compound, space group, system, method, remark, result
"F-43m InP (100) contacted by Fd-3m Fe3O4 (100), lattice match 2", -, -, r2SCAN+rVV10 with HSE06 band edges, this method failed a lab check: a barrier's change between two metals on one substrate, electron Schottky barrier 0.416 eV; hole Schottky barrier 0.965 eV
neodymium oxyhydride (NdHO), "P4/nmm, #129", -, r²SCAN, -, dominant Raman mode frequency 1048 cm^-1; percentage of the total Raman spectral area in the strongest line 27; scattering efficiency of the strongest Raman line 190 ×10⁻⁹ per cm per sr; Raman efficiency summed over all modes 710 ×10⁻⁹ per cm per sr; average electronic dielectric constant 4.59
K2AuI, "P21/m, #11", -, r2SCAN+rVV10, -, cell volume per atom 36.4 Å^3/atom
Sc3Hf, Pmm2, -, r²SCAN, -, Sc–Hf nearest-neighbor distance 3.18 angstrom; nearest-neighbour Sc–Sc distance 3.20 angstrom
Ca3Pd8Au, R3m, -, r²SCAN, -, cell volume per atom 18.2 Å^3/atom
Lu(IO3)F2, "C2, #5", -, r²SCAN, -, cell volume per atom 13.1 Å^3/atom
In3AsSe2S, "Pmn21, #31", -, r2SCAN+rVV10, -, In–S nearest-neighbor distance 2.50 angstrom; In–Se nearest-neighbor distance 2.52 angstrom; In–As nearest-neighbor distance 2.59 angstrom
Nb2Mo2Co3NiSi4, "P1, #1", -, r²SCAN, -, bulk modulus 249 GPa
La3YIn2, "Pmc21, #26", -, r²SCAN, -, bare intraband plasma frequency ħω_p 1.60 eV; lowest unscreened intraband plasma energy over electric-field directions 1.49 eV; energy of the lowest plasmon mode 11.70 eV; negative of the ratio of the real to the imaginary part of the permittivity at 633 nm 0.24; solar absorptance of an opaque sample 40 %; T_lum (film thickness 10 nm) 24 %
Y8CuGa2, C2/m, -, r²SCAN, -, B/G ratio 2.12; speed of longitudinal sound waves 4.03 km s⁻¹; transverse sound velocity 2.17 km s⁻¹; average sound velocity 2.42 km s⁻¹; T_D 240 K; minimal lattice thermal conductivity (k_min) 0.52 W m-1 K-1
ScInGaN3, "P3m1, #156", "Vac_Sc⁰ (site 1 of 2), 36-atom cell", r2SCAN-L, "doubtful: the moment doesn't fit the electron count, so bands are partly filled on this k-mesh", total spin magnetic moment of the cell 2.84 μ_B; largest on-site spin moment 0.580 μ_B
In0.9375Ga0.0625As0.6875P0.3125/InAsP (P content 50%) on a (001) GaSb substrate, -, -, HSE06 with spin–orbit coupling, -, CBM of InAs0.5P0.5 relative to In0.9375Ga0.0625As0.6875P0.3125 0.091 eV; VBM of In0.9375Ga0.0625As0.6875P0.3125 relative to InAs0.5P0.5 0.074 eV; theoretical energy gap of In0.9375Ga0.0625As0.6875P0.3125 0.446 eV; theoretical energy gap of InAs0.5P0.5 0.610 eV